r2SCAN meta-GGA predicts that Ga4NAs2P (R3m, no. 160) has a cell volume V (hexagonal axes) of 461.0 Å³, a number of formula units Z of 3 and a volume per atom of 19.21 Å³. r2SCAN meta-GGA gives Cd3BeZnSeTe4 (C222) a cell volume V of 1195 Å³ and a number of atoms in the cell of 40.